{"formula": "SnNbMoO6", "sg": "P42nm", "xc": "r2SCAN+U and HSE06", "high-frequency dielectric constant": 5.45, "ionic contribution to the dielectric constant": 13.9, "n": 2.34, "birefringence Δn": 0.162, "below-gap reflectance": 0.160, "electronic polarizability volume [Å³ per formula unit]": 15.5}
{"formula": "triclinic Pb2B2O5", "sg": "P1", "xc": "r²SCAN", "high-frequency dielectric constant": 4.17, "ionic contribution to the dielectric constant": 9.34, "n": 2.04, "birefringence Δn": 0.076, "below-gap reflectance": 0.117, "electronic polarizability volume [Å³ per formula unit]": 14.9}
{"formula": "tetragonal CdZnS2", "sg": "P-4m2", "xc": "r²SCAN", "high-frequency dielectric constant": 5.50, "ionic contribution to the dielectric constant": 3.48, "n": 2.34, "birefringence Δn": 0.017, "below-gap reflectance": 0.162, "electronic polarizability volume [Å³ per formula unit]": 12.8}
{"formula": "ilmenite MgTiO3", "xc": "GGA-PBE", "high-frequency dielectric constant": 4.71}